crystal; symmetry; functional; vacuum level shift ΔE_vac across the layer [eV]; single-layer total magnetization [μB per formula unit]; monolayer thickness between outermost atomic centers [Å]; relaxation strain of the exfoliated layer [%]; stacking period per layer in the parent crystal [Å]
monoclinic Se6TaV2; C2/m; r2SCAN+rVV10; 0.04; 2.99; 3.13; 0.0; 6.32